DFT results

- NiTeO4 (space group Imma): r2SCAN+U+rVV10 hull distance 119 meV per atom, theoretical density 5.21 g/cm3, DFT+SOC formation energy -1.090 eV per atom
- Tl3Cd2MnCl9 (space group P-3m1): DFT-HSE06 theoretical band gap 3.17 eV
- CoGaCr2O6 (space group R3): r2SCAN+U hole effective mass in the ab plane 7.3 m_e, m_h* along c 5.5 m_e
- monoclinic Fr2Cu3FeF12 (francium copper iron fluoride) (space group C2/m, #12): DFT-HSE06 maximum absolute site-projected moment within Fe spheres 4.07 μB, maximum absolute site-projected moment within Cu spheres 1.07 μB, maximum absolute site-projected moment within F spheres 0.13 μB